WTe2 (P6_3/mmc, No. 194) by r2SCAN with independent particles and HSE06's gap, where absorption reaches 1 per μm (remark: by direct transitions alone, 0.52 eV above the indirect gap) -> photon energy at which the absorption coefficient reaches 1 μm⁻¹ 1.49 eV
Ca2BiO2(AsO4) (Cmc2_1, No. 36), gap: own, wavelength: 589, thickness: 500 by r2SCAN with independent particles and r2SCAN's gap, where absorption reaches 1 per μm (remark: 0.40 eV above the gap) -> photon energy at which the absorption coefficient reaches 1 μm⁻¹ 4.18 eV
SiF2 (Cmcm, No. 63) by r2SCAN with independent particles and HSE06's gap, where absorption reaches 1 per μm -> photon energy at which the absorption coefficient reaches 1 μm⁻¹ 3.06 eV
Tl2CdSnTe4 (I-42m, No. 121), gap: own, wavelength: 589, thickness: 500 by r2SCAN with independent particles and HSEsol's gap, where absorption reaches 1 per μm (remark: by direct transitions alone, 0.69 eV above the indirect gap) -> photon energy at which the absorption coefficient reaches 1 μm⁻¹ 1.37 eV
PrOS (Cmce), gap: HSE06, wavelength: 589, thickness: 500 by r2SCAN with independent particles and HSE06's gap, where absorption reaches 1 per μm (remark: by direct transitions alone, 0.73 eV above the indirect gap) -> photon energy at which the absorption coefficient reaches 1 μm⁻¹ 3.14 eV